Calculated properties

crystal & space group & system & method & result \\
\hline
Ba8Mn8O21 & C2 & (110) surface & r2SCAN & surface formation energy 1.05 J/m² \\
orthorhombic TiNb$_{3}$C$_{4}$ & Cmmm, orthorhombic & - & r2SCAN & elastic tensor component C$_{11}$ 572 GPa; elastic tensor component C$_{12}$ 131 GPa; elastic tensor component C$_{13}$ 195 GPa; elastic tensor component C$_{22}$ 645 GPa; elastic tensor component C$_{23}$ 129 GPa; elastic tensor component C$_{33}$ 577 GPa \\
tetragonal YAuZnGa$_{2}$ & I$\bar{4}$m2, tetragonal & - & r2SCAN & average volume per atom 18.7 Å³/atom \\
Pt(111)–monolayer GaTe interface & - & - & r²SCAN+rVV10 & work of adhesion W$_{adh}$ for rigid separation 1.28 J/m²; vertical distance between the monolayer and the surface 2.42 Å; WF of the contact 5.82 eV; vacuum-level shift ΔE$_{vac}$ upon sheet adsorption -1.36 eV \\
monoclinic Mg$_{2}$CoTa$_{2}$O$_{8}$ & C2/c, monoclinic & T/K = 300 & r²SCAN+U & wavenumber below which modes carry 50% of the heat in a polycrystal with 100 nm grains 73 cm^-1; wavenumber below which modes carry 90% of the heat in a polycrystal with 100 nm grains 347 cm^-1 \\
heidornite (Na$_{2}$Ca$_{3}$B$_{5}$O$_{8}$(SO$_{4}$)$_{2}$(OH)$_{2}$Cl) & - & - & r2SCAN & rms displacement of Na along the a axis at 298 K 0.131 Å; rms displacement of Na along the b axis at 298 K 0.146 Å; u$_{rms}$ of Na along c at 298 K 0.144 Å; rms displacement of Ca along the a axis at 298 K 0.090 Å; rms displacement of Ca along the b axis at 298 K 0.095 Å; u$_{rms}$ of Ca along c at 298 K 0.089 Å \\
triclinic La$_{3}$Al$_{2}$I$_{2}$ & P$\bar{1}$, triclinic & - & r²SCAN+D3(BJ) & mean density of states in a window of roughly ±0.4 eV centred on E$_{F}$ 0.575 states/eV per atom \\
Mn2Co4GaGe & R-3m & - & r2SCAN & bulk modulus K 203 GPa \\